Computed values

With MACE-MPA-0 (machine-learned potential), we obtain for Sr2SnTiO6 in I4/m a conventional cell volume of 258.4 Å³, a number of atoms in the cell of 20 and a volume per atom of 12.92 Å³.
Calculations on RhPS in P213 with MACE-MPA-0 (machine-learned potential) yield a conventional cell volume (Z = 4) of 189.6 Å³.